Simulation summary

We ran HSE06 with spin–orbit coupling on holes in BaSr(SeO3)2 [R-3] and found that its Seebeck coefficient at 300 K (doping 1e+18 per cm³) is 626 μV/K, its Seebeck coefficient at 300 K (doping 1e+19 per cm³) is 428 μV/K, its Seebeck coefficient at 300 K (doping 1e+20 per cm³) is 234 μV/K and its Seebeck coefficient at 300 K (doping 1e+21 per cm³) is 77 μV/K.

We ran r2SCAN meta-GGA on MgZrZn11 [C2/m] and found that its elastic constant (C11) is 131 GPa, its elastic constant (C12) is 65.7 GPa, its elastic constant (C13) is 61.7 GPa, its elastic constant (C22) is 175 GPa, its elastic constant (C23) is 72.5 GPa and its elastic constant (C33) is 162 GPa.

We ran r2SCAN meta-GGA on PaFeAl2 intermetallic [Cmcm] and found that its energy of formation is -0.3 eV per atom.

When the barium gallium germanide Ba4GaGe3 [Pmm2] is calculated with r2SCAN meta-GGA, the field gradient Vzz (Ga) is -2.76 ×10²¹ V/m², the field gradient's asymmetry (Ga) is 0.51, the quadrupole coupling size (Ga) is 11.4 MHz and the highest NQR line (Ga) is 5.94 MHz.

We ran r2SCAN meta-GGA on CaHfRu6B4 [Pmmm] and found that its interband ε2 (3 eV) is 16 and its interband ε2 (5 eV) is 8.6.

We ran r2SCAN meta-GGA on Nb3Pd2 intermetallic [I4/mmm] and found that its nearest neighbours (Nb–Nb) is 2.79 Å and its nearest neighbours (Pd–Pd) is 2.79 Å.

When RbOH·H2O [P21/c] is calculated with r2SCAN meta-GGA, the distance to the next valence band is 0.01 eV.

We ran r²SCAN+rVV10 on SrLaPt [Pmmn] and found that its states at the Fermi level is 0.75 per eV per atom.

We ran r2SCAN meta-GGA on La2Ag3Zn4Al intermetallic [P-4m2] and found that its unscreened plasma energy of free electrons is 4.28 eV, its least unscreened plasma energy over polarisations is 3.08 eV, its lowest plasmon is 11.51 eV, its plasmonic quality −ε1/ε2 at 633 nm is 0.50, its sunlight absorbed by an opaque piece is 32 % and its daylight through a 10 nm film is 32 %.

When CsNaTe [P4/nmm] (at 300 K) is calculated with r²SCAN+rVV10, the lattice thermal conductivity within one 100 nm grain (a) is 1.1 W/(m K), the lattice thermal conductivity within one 100 nm grain (b) is 1.1 W/(m K) and the lattice thermal conductivity within one 100 nm grain (c) is 0.62 W/(m K).

When the lead thorium oxide Pb2ThO4 [P42/mbc] is calculated with r²SCAN+U, the net moment is 0.0 μB per atom.

We ran r²SCAN with HSE06 band edges on a cobalt dopant on a zirconium site (Co_Zr) in baghdadite (Ca3ZrSi2O9) and found that its transition level above valence band (+3/+1) is 0.32 eV, its transition level below conduction band (+3/+1) is 6.01 eV, its transition level above valence band (+1/0) is 1.40 eV, its transition level below conduction band (+1/0) is 4.94 eV, its transition level above valence band (0/-1) is 1.96 eV and its transition level below conduction band (0/-1) is 4.38 eV.